| crystal | symmetry | functional | cross-section at the first peak of the O K edge with a whole hole [Mb] | first peak of the O K edge with a whole hole [eV] | first inflection of the O K edge with a whole hole [eV] | tallest peak of the O K edge with a whole hole [eV] |
|---|---|---|---|---|---|---|
| CuRu3O12 | R3c, rhombohedral | r2SCAN, with a whole hole | 1.955 | 531.7 | 529.1 | 531.7 |
| CuCoO2 | P63/mmc | r2SCAN, with a whole hole | 1.523 | 531.6 | 531.1 | 531.6 |